- TiTlNaF<sub>6</sub> [P312]: DFT-r2SCAN principal component of the electric field gradient at the sodium site 0.66 ×10²¹ V/m², asymmetry parameter of the electric field gradient at Na 0.00, Na quadrupolar coupling constant C<sub>Q</sub> (absolute value) 1.66 MHz, highest pure quadrupole resonance frequency of sodium 0.832 MHz, principal component of the electric field gradient at the thallium site -2.87 ×10²¹ V/m², asymmetry parameter of the electric field gradient at Tl 0.00